{"compound": "C2/m CuAl(001) on Pnma CaSnO3(010)", "method": "r2SCAN+rVV10", "remark": "this method failed a lab check: work of separation", "work of separation (WoS) [J m⁻²]": 2.25}
{"compound": "tetragonal ZrO2(001) on top of rhombohedral CdCN2(01-12), coincidence cell 2", "method": "r2SCAN+rVV10", "work of separation (WoS) [J m⁻²]": 0.970, "d_min (film–substrate) [angstrom]": 2.19, "interface dipole Δ [eV]": 1.09}
{"compound": "trigonal Ge2As2Te5(0001) on top of tetragonal Y2Ge2O7(100)", "method": "r2SCAN+rVV10", "work of separation (WoS) [J m⁻²]": 0.47, "d_min (film–substrate) [angstrom]": 2.82, "interface dipole Δ [eV]": -0.48}
{"compound": "hexagonal Hf2S(0001) on top of cubic LaSn3(111)", "method": "r2SCAN+rVV10", "work of separation (WoS) [J m⁻²]": 2.89, "d_min (film–substrate) [angstrom]": 3.09, "CPD [eV]": 0.76}